First-principles data

## RbLiI2 (space group Cmcm)
r2SCAN+D3(BJ) results
remark: without LO-TO splitting
highest zone-center phonon frequency: 322 cm⁻¹

## NaLaFeWO6 (space group P21)
r2SCAN+U results
elastic constant (C44): 45.3 GPa
elastic constant (C55): 50.9 GPa
elastic constant (C66): 61.6 GPa
elastic constant (C15): 14.3 GPa
elastic constant (C25): -0.8 GPa
elastic constant (C35): 7.0 GPa

## BaBiCaCuO5 (space group P4mm), substitutional lanthanum impurity at the calcium site (La_Ca), site fraction 1/4
GGA-PBEsol results
lattice constant a: 3.964 Å
lattice constant c: 8.685 Å
mean distance from the doped site to its 8 nearest neighbours: 2.503 Å
change in volume per atom: 0.872 %

## YZrRu6B4 (space group Pmmm)
r²SCAN results
volume: 12.8 Å³ per atom

## F3Y (space group P63cm)
r²SCAN results
electrons per atom (filled shells, Y 4d): 0.9
band centre from the valence band top (filled shells, Y 4d): -2.60 eV
electrons per atom (filled shells, F 2p): 5.6
band centre from the valence band top (filled shells, F 2p): -1.70 eV

## Cd32S8Se23Sn (space group Cm)
HSEsol results
formation energy: -0.68 eV per atom

## CuO4W (space group P-1), T = 600 K
r²SCAN results
lattice thermal conductivity (a): 2.4 W/(m K)
lattice thermal conductivity (b): 3.3 W/(m K)
lattice thermal conductivity (c): 2.9 W/(m K)

## Ti2Ni2Al (space group P42/mnm)
r²SCAN results
states at the Fermi level: 0.62 per eV per atom

## C16H24Cl2N2O4 (space group P-1)
r2SCAN+SOC results
valence spin splitting: 0.00 meV
valence spin splitting coefficient α: 0.00 eV Å
conduction spin splitting: 0.00 meV
conduction spin splitting coefficient α: 0.00 eV Å

## F9K3Sn (space group C2/c)
r²SCAN results
mean Bader charge (K): 0.91 e
mean Bader charge (Sn): 2.83 e
mean Bader charge (F): -0.62 e

## Sm4Mo4O11 (space group Pbam)
r2SCAN+U results
mean Bader basin volume (Sm): 15.5 Å³
mean Bader basin volume (Mo): 12.3 Å³
mean Bader basin volume (O): 13.1 Å³

## Ca3Cl2O6Se2 (space group C2)
r²SCAN results
theoretical least direct gap: 4.53 eV

## RhSb2Ti6 (space group P-62m)
r²SCAN results
field gradient Vzz (Rh): 19.5 ×10²¹ V/m²
field gradient's asymmetry (Rh): 0.00
field gradient Vzz (Sb): 5.98 ×10²¹ V/m²
field gradient's asymmetry (Sb): 0.00
quadrupole coupling size (Sb): 78.5 MHz
highest NQR line (Sb): 23.6 MHz

## ZnOs2O6 (space group P42/mnm)
r²SCAN results
formation energy: -1.24 eV per atom

## Na2S4SnSr (space group R3c)
r²SCAN results
nearest neighbours (Sn–S): 2.38 Å
nearest neighbours (Na–S): 2.84 Å
nearest neighbours (Sr–S): 3.00 Å

## As2Li3Y (space group P-3m1)
r²SCAN results
formation energy: -1.17 eV per atom

## BGaO4Pb (space group Pnma)
r2SCANh results
theoretical least direct gap: 4.47 eV

## TiPtSn (110)/Na2PtO2 (001) interface
r2SCAN+rVV10 with HSE06 band edges results
valence offset (film less substrate): 1.80 eV
conduction offset (film less substrate): -0.183 eV

## CrMg2N4Ta (space group P2/m)
SevenNet-0 (machine-learned potential) results
volume: 10.4 Å³ per atom

## C16H32CoN6O14 (space group P-1)
r2SCAN+rVV10 results
magnetisation: 0.059 T

## C (space group Fd-3m), +4.5% shear strain between [110] and [001]
GGA-PBEsol results
remark: without LO-TO splitting
highest zone-center phonon frequency: 1364 cm⁻¹
measured: unstrained C (diamond, Fd-3m): highest zone-centre phonon = 1332 cm⁻¹ (single crystal, T2g, Raman)

## Ca2Cu3Al (space group P63/mmc)
r²SCAN results
mean Bader basin volume (Ca): 13.8 Å³
mean Bader basin volume (Cu): 21.0 Å³
mean Bader basin volume (Al): 17.5 Å³

## Al8Cu4Tm (space group I4/mmm)
r²SCAN results
states at the Fermi level: 0.25 per eV per atom

## Al4F24InK2Na3Rb6 (space group R-3m)
derived from HSE06, and from the study of self-trapping (r2SCAN, with the carrier's self-interaction removed), with any spin-orbit correction results
theoretical band gap, with any spin-orbit shift, less the depth of the self-trapped hole's level: 1.68 eV